Simulation summary

SnPO3F (tin(II) monofluorophosphate) (space group P2_1/c) was studied in r²SCAN+rVV10, where its isochoric molar heat capacity at 50 K equals 27.0 J/(mol K), its isochoric molar heat capacity at 100 K equals 53.4 J/(mol K), its isochoric molar heat capacity at 200 K equals 85.2 J/(mol K), its isochoric molar heat capacity at 298 K equals 104.4 J/(mol K), its isochoric molar heat capacity at 600 K equals 131.4 J/(mol K) and its isochoric molar heat capacity at 1000 K equals 142.2 J/(mol K).
HfV3P2 (space group I4mm) (-1.5% biaxial strain in the (110) plane) was studied in PBEsol+DMFT, where its electronic specific heat coefficient C_el/T equals 15.090 mJ/(mol K²).
Within r2SCAN meta-GGA, Sr2Rh2ZnGa (space group Ibam) is found to have an energy above the convex hull of 89 meV atom⁻¹, a crystal binding energy relative to isolated atoms of 3.60 eV atom⁻¹, a density of states at the Fermi energy of 0.35 per eV per atom, a Sommerfeld constant without mass enhancement of 4.98 mJ/(mol K²) and a ρ_calc of 6.29 g cm⁻³.
GaAlSb2 (space group P-4m2) was studied in PET-OMAD-S (machine-learned potential), where its lowest Γ-point phonon frequency excluding acoustic modes (imaginary reported as negative) equals 59.84 cm^-1, its orientation-averaged linear thermal expansion coefficient α_L(300 K) equals 5.755 10⁻⁶/K, its in-plane (⊥ c) coefficient of linear thermal expansion at 300 K equals 6.258 10⁻⁶/K, its CTE ∥ c at 300 K equals 4.749 10⁻⁶/K, its average Grüneisen parameter at 300 K equals 0.620 and its C_p(300 K) equals 93.48 J/(mol K).
ZnSc3 (space group P6_3/mmc) was studied in r2SCAN meta-GGA, where its energy above the convex hull equals 85 meV atom⁻¹, its crystal binding energy relative to isolated atoms equals 3.53 eV atom⁻¹, its density of states at the Fermi energy equals 0.78 per eV per atom, its Sommerfeld constant without mass enhancement equals 7.32 mJ/(mol K²) and its ρ_calc equals 3.91 g cm⁻³.
Within r2SCAN meta-GGA, Ni4Y3Ge2Si2 (space group Immm) is found to have an energy above the convex hull of 47 meV atom⁻¹, a crystal binding energy relative to isolated atoms of 5.17 eV atom⁻¹, a density of states at the Fermi energy of 0.45 per eV per atom, a Sommerfeld constant without mass enhancement of 11.7 mJ/(mol K²) and a ρ_calc of 6.54 g cm⁻³.
Within r2SCAN meta-GGA, NbTi2C (space group R-3m) is found to have an energy above the convex hull of 99 meV atom⁻¹, a crystal binding energy relative to isolated atoms of 6.32 eV atom⁻¹, a density of states at the Fermi energy of 1.02 per eV per atom, a Sommerfeld constant without mass enhancement of 9.60 mJ/(mol K²) and a ρ_calc of 5.79 g cm⁻³.
Co2FeHfB (space group P4/mmm) was studied in r2SCAN meta-GGA, where its energy above the convex hull equals 269 meV atom⁻¹, its crystal binding energy relative to isolated atoms equals 5.56 eV atom⁻¹, its density of states at the Fermi energy equals 0.46 per eV per atom, its Sommerfeld constant without mass enhancement equals 5.35 mJ/(mol K²), its ρ_calc equals 10.63 g cm⁻³ and its formation energy with SOC equals -0.232 eV atom⁻¹.
Ag4Sc5Y (space group P4/mmm) was studied in r2SCAN meta-GGA, where its energy above the convex hull equals 45 meV atom⁻¹, its crystal binding energy relative to isolated atoms equals 3.76 eV atom⁻¹, its density of states at the Fermi energy equals 0.78 per eV per atom, its Sommerfeld constant without mass enhancement equals 18.4 mJ/(mol K²) and its ρ_calc equals 5.71 g cm⁻³.
Within PBEsol+DMFT, Al4Pt3Co (space group R3) (at 6 GPa) is found to have an electronic specific heat coefficient C_el/T of 16.432 mJ/(mol K²).
Y4O4S3 (space group Amm2) was studied in r2SCAN meta-GGA, where its isochoric molar heat capacity at 50 K equals 37 J/(mol K), its isochoric molar heat capacity at 100 K equals 108 J/(mol K), its isochoric molar heat capacity at 200 K equals 194 J/(mol K), its isochoric molar heat capacity at 298 K equals 230 J/(mol K), its isochoric molar heat capacity at 600 K equals 262 J/(mol K) and its isochoric molar heat capacity at 1000 K equals 270 J/(mol K).
Within r²SCAN+rVV10, non-crystalline 88.3SiO2-11.7P2O5 (mol%) (remark: a learned potential made the glass) is found to have a vibrational entropy at 300 K of 1.71 k_B per atom and a zero-point energy of 106 meV atom⁻¹.
Within r²SCAN+rVV10, non-crystalline Hf0.69Sc0.31O1.274N0.381 (remark: a learned potential made the glass) is found to have a vibrational entropy at 300 K of 2.39 k_B per atom and a zero-point energy of 67.7 meV atom⁻¹.
Within r2SCAN meta-GGA, AlZn2Sc (space group Cmcm) is found to have an energy above the convex hull of 46 meV atom⁻¹, a crystal binding energy relative to isolated atoms of 3.00 eV atom⁻¹, a density of states at the Fermi energy of 0.40 per eV per atom, a Sommerfeld constant without mass enhancement of 3.72 mJ/(mol K²) and a ρ_calc of 5.13 g cm⁻³.
Nb2PdO6 (space group C2/c) was studied in r2SCAN meta-GGA, where its S_vib at 50 K equals 10.8 J/(mol K), its S_vib at 100 K equals 40.5 J/(mol K), its S_vib at 200 K equals 110.7 J/(mol K), its S_vib at 298 K equals 171.0 J/(mol K), its S_vib at 600 K equals 305.1 J/(mol K) and its S_vib at 1000 K equals 414.0 J/(mol K).
InHfTi (space group P4/nmm) (using the ScHfIn cell parameters) was studied in PBEsol+DMFT, where its electronic specific heat coefficient C_el/T equals 9.024 mJ/(mol K²).
Within GGA-PBEsol, half-Heusler lithium zinc phosphide (LiZnP) is found to have a lowest Γ-point phonon frequency excluding acoustic modes (imaginary reported as negative) of 236.1 cm^-1, an orientation-averaged linear thermal expansion coefficient α_L(300 K) of 15.00 10⁻⁶/K, an average Grüneisen parameter at 300 K of 1.345, a C_p(300 K) of 66.12 J/(mol K) and a S(298.15 K) of 73.47 J/(mol K).
Within r2SCAN meta-GGA, Al9Ga2Zn (space group P4/mmm) is found to have an energy above the convex hull of 52 meV atom⁻¹, a crystal binding energy relative to isolated atoms of 3.24 eV atom⁻¹, a density of states at the Fermi energy of 0.34 per eV per atom, a Sommerfeld constant without mass enhancement of 9.6 mJ/(mol K²) and a ρ_calc of 3.88 g cm⁻³.
GaRu2SrAs (space group I4mm) was studied in PBEsol+DMFT, where its electronic specific heat coefficient C_el/T equals 4.225 mJ/(mol K²).
Within PBEsol+DMFT, ordered Ta0.5Nb0.5W (space group Fm-3m) is found to have an electronic specific heat coefficient C_el/T of 3.282 mJ/(mol K²).
Mg2RuZn (space group Imm2) was studied in PBEsol+DMFT, where its electronic specific heat coefficient C_el/T equals 5.068 mJ/(mol K²).
Ni3Mg2La (space group P6/mmm) was studied in r2SCAN meta-GGA, where its energy above the convex hull equals 0.0 meV atom⁻¹, its crystal binding energy relative to isolated atoms equals 3.77 eV atom⁻¹, its density of states at the Fermi energy equals 0.40 per eV per atom, its Sommerfeld constant without mass enhancement equals 5.70 mJ/(mol K²) and its ρ_calc equals 5.62 g cm⁻³.
PdNi2Zn (space group P4/mmm) was studied in PBEsol+DMFT, where its electronic specific heat coefficient C_el/T equals 52.76 mJ/(mol K²).
Hf3VMn8 (space group Cm) was studied in r2SCAN meta-GGA, where its energy above the convex hull equals 84 meV atom⁻¹, its crystal binding energy relative to isolated atoms equals 4.23 eV atom⁻¹, its density of states at the Fermi energy equals 0.62 per eV per atom, its Sommerfeld constant without mass enhancement equals 17.6 mJ/(mol K²), its ρ_calc equals 9.22 g cm⁻³ and its formation energy with SOC equals -0.103 eV atom⁻¹.